DFT results

At the r2SCAN meta-GGA level, A15 Ta shows a shear modulus μ of 69.9 GPa, an E of 188 GPa, a negative ratio of transverse to axial strain of 0.35, a density of 16.2 g/cm3, a bulk modulus (K) of 206 GPa and an elastic anisotropy (universal index) of 0.13. Experimentally, Ta (Im-3m) has a Young's modulus of 186 GPa (bulk), a density of 16600 kg/m³, or 16.6 g/cm³ (at STP) and a bulk modulus of 197 GPa (polycrystal, 293 K). Experimentally, Ta (bcc, Im-3m) has a shear modulus of 69.2 GPa (polycrystal, 298 K) and a Poisson's ratio of 0.34 (298 K).

According to r2SCAN with HSE06 band edges, a H interstitial (H_i) in Ti3O3N2 in Cmcm, no. 63 (in the growth that favours it most) has an E_f(q = +1, E_F = E_VBM) of -1.16 eV, an E_f(q = 0, E_F = E_VBM) of 1.56 eV and an E_f(q = -1, E_F = E_VBM) of 4.51 eV.

According to r2SCAN meta-GGA, Zr3Pt2AuAl3 in P-62m, no. 189 has a ħω_p of 2.71 eV, an rms electron group velocity at E_F of 3.36 ×10⁵ m/s, an electrical resistivity times electron MFP of 25.0 ×10⁻¹⁶ Ω m², a plasma frequency along the direction where it is lowest of 1.95 eV, a largest principal plasma frequency of 3.79 eV and a resistivity–mean free path product along the best axis of 12.9 ×10⁻¹⁶ Ω m².

According to r2SCAN+rVV10 with dielectric-dependent hybrid r2SCAN band edges, tetragonal zinc germanium phosphide (101) with a tetragonal zinc germanium arsenide (101) overlayer, lattice match 2 (remark: not checked against measurements) has an E_v(ZnGeAs2) - E_v(ZnGeP2) of 0.49 eV and an E_c(ZnGeAs2) - E_c(ZnGeP2) of -0.41 eV.

At the BEEF-vdW level, S-site As (As_S) (site 2 of 2) in Cd3Zn3S2Se4 in Cm, no. 8 (1 in 6) (remark: doubtful) shows a net spin magnetization integrated over the cell of 0.471 μB and a maximum site-projected spin moment of 0.098 μB.

According to r2SCAN meta-GGA, CsLaTiO4 in P21/m, no. 11 has a hole effective mass along [010] of 7.9 m0 and a m* of holes at 4° from the a-axis of 16 m0.

At the r2SCAN meta-GGA level, BaAg2ZnF8 in P-1 shows a critical temperature for antiferromagnetic order of 13 K, a magnetic transition temperature from mean-field theory (MFT) of 42 K and a Curie–Weiss temperature of -44 K.

At the r2SCAN meta-GGA level, Zr3Rh4Zn in R-3m, no. 166 (remark: elastically unstable) shows a stiffness matrix element C11 of 221 GPa, a stiffness matrix element C12 of 183 GPa, a stiffness matrix element C13 of 134 GPa, a stiffness matrix element C33 of 263 GPa, a stiffness matrix element C44 of -28.3 GPa and a stiffness matrix element C14 of -31.1 GPa.

According to rVV10, GeAs2STe3 in R3m, no. 160 (on the lattice of GeSb2STe3) has a lowest ω_opt(Γ) (< 0 if imaginary) of -80.69 cm^-1.

At the SCAN0 level, Ga5AlN2P4 in P3m1 (remark: doubtful: the k-mesh, or the interpolation on it, may be too coarse) shows a calculated smallest direct gap of 0.691 eV.

At the r2SCAN meta-GGA level, MnFePt14 in Amm2, no. 38 shows a Mn 3d PDOS at E_F (states/eV/Mn atom) of 0.23, a Fe 3d PDOS at E_F (states/eV/Fe atom) of 0.41 and a Pt 5d PDOS at E_F (states/eV/Pt atom) of 1.27.

At the r2SCAN meta-GGA level, BaAg4Al9 in I4/mcm, no. 140 shows a density of states at the Fermi level of 0.39 per eV per atom.

According to DD-RSH-CAM, interstitial P in h-BN in P63/mmc has an emission linewidth at room temperature for hole capture by the -1 charge state of 0.68 eV.

According to SevenNet-0 (machine-learned potential), Mn5Cr in Cmmm, no. 65 has a formation energy from the elements of 0.0 eV/atom.

According to r2SCAN meta-GGA, CrHfN2 in I41/amd, no. 141 has a density of states at the Fermi level with spin-orbit coupling of 0.30 per eV per atom and a cohesive energy including spin-orbit coupling of 6.12 eV/atom.

According to r2SCAN+rVV10, K2NaNpBr8 in P2/m, no. 10 has an E_above_hull of 102 meV/atom, a cohesion energy of 3.23 eV/atom, a density of 3.81 g/cm3 and a ΔH_f (incl. SOC) of -1.580 eV/atom.